Calculated properties

Crystal & Symmetry & Case & Method & Remark & Result \\
\hline
LuFe6Sn6 & P6/mmm & - & r2SCAN & - & cell volume per atom 17.3 Å³/atom \\
CdCu₂S₂Se₂Sn & C2 & - & r2SCAN & - & cell volume per atom 22.8 Å³/atom \\
C₁₆H₂₈N₁₀NiO₁₀ & P1̄ & - & r2SCAN+rVV10 & - & total magnetic moment per atom 0.03 μB per atom \\
V5O12 & C2 & - & r2SCAN+U & - & cell volume per atom 11.5 Å³/atom \\
P41212 TeO2(101) on P42/mbc SeO2(100) & - & - & r2SCAN+rVV10 & - & interfacial work of separation 0.23 J m-2; shortest interatomic distance across the interface 2.55 Å; interfacial dipole shift 0.23 eV \\
F₂₂O₂SrZr₆ & P6₃mc & H in an interstitial position (Hᵢ), at the chemical potential limit most favorable to the defect & r2SCAN with HSE06 band edges & The perfect crystal gains by a distortion that a defect or a carrier set off in another calculation, so it is probably unstable at 0 K, and these numbers are for the undistorted form & formation energy (EF = Eg/2) -0.30 eV \\
Ga₃La₂Ni & Pmm2 & - & PBEsol & - & lowest zone-centre optic mode frequency (negative when imaginary) 60.10 cm⁻¹ \\
HfO2 & Pca21 & Sr on Hf's site next to Y on Hf's site & r2SCAN & the host may rearrange around Sr_Hf(+1) & binding energy (Sr_Hf⁺ + Y_Hf⁻ → (Sr_Hf-Y_Hf)⁰, > 0 is attractive) 0.36 eV \\
NbIr(101)/rhombohedral alumina(0001) interface & - & - & r2SCAN+rVV10 & - & shortest interatomic distance across the interface 2.22 Å; interfacial dipole shift 0.75 eV \\
Ga₂S₃SeTl₂ & R3m & - & r2SCAN & - & hole effective mass (harmonic mean over directions) 0.176 m_0 \\
Fe₂Ga₂S₅ & P6₃/mmc & - & r2SCAN+rVV10 & - & barycentre of the filled part of the S 3p band referenced to the Fermi energy -4.67 eV \\
Ru₃V₅ & P4/mmm & +0.75% equibiaxial strain in (001) & HSE06 & - & computed band gap Eg 0.00 eV \\
AgSnZr₆ & P6̄m2 & - & MS-B86bl & - & average DOS within approximately ±0.2 eV of the Fermi level 1.024 states/eV per atom \\
Ag₃O₈P₂Rh & C2/m & - & HSE06 & - & computed direct gap Eg^dir 3.39 eV; computed electronic band gap Eg with SOC included 2.96 eV \\
Y2TiCo16 & R3m & - & r2SCAN+SOC & - & μ₀M_spin 1.21 T \\
In₂Mg₈Sn & C2/m & - & r2SCAN & - & formation enthalpy -0.09 eV atom⁻¹ \\
Mg6Zn2N & Fm-3m & - & PBEsol & - & lowest zone-centre optic mode frequency (negative when imaginary) 63.75 cm⁻¹; λep 0.294; electronic MFP λe (T = 300 K) 14.93 nm \\
MoVW₂ & F4̄3m & - & r2SCAN & - & V 3d partial density of states at the Fermi level per eV per V atom 0.45; W 5d partial density of states at the Fermi level per eV per W atom 0.28; Mo 4d partial density of states at the Fermi level per eV per Mo atom 0.35 \\
TaV4W5 & P4/mmm & - & r2SCAN & - & rigidity modulus 60.5 GPa; Young's modulus of elasticity 168 GPa; Poisson's ratio 0.39; ρ 14.5 g cm⁻³; bulk modulus of elasticity 257 GPa; universal anisotropic index 0.57 \\
Ra₆S₅ & C2/m & - & r2SCAN+rVV10 & - & average Bader volume of Ra 36.6 Å³; average Bader volume of S 39.2 Å³ \\
Ag₃Ga₂Se₆Y & I4̄ & - & PET-MAD-S 1.6 (machine-learned potential) & - & cell volume per atom 26.6 Å³/atom \\
Ca2AuO2Cl & R-3m & on the lattice of Ca2AuO2Br & r2SCAN & - & computed Eg (direct) 3.401 eV \\
BiIn₃Te₄ & Immm & - & r2SCAN+rVV10 & - & R(450 nm) 61 %; R(550 nm) 55 %; R(633 nm) 54 %; R(650 nm) 53 % \\
GeInZr₄ & P4/mcc & - & r2SCAN & - & electric field gradient Vzz at Zr 5.44 ×10²¹ V/m²; electric field gradient asymmetry η at the zirconium nucleus 0.40; magnitude of the Zr quadrupole coupling constant 23.2 MHz; position of the highest-frequency peak in the zirconium NQR spectrum 6.75 MHz; electric field gradient Vzz at In 8.91 ×10²¹ V/m²; electric field gradient asymmetry η at the indium nucleus 0.00 \\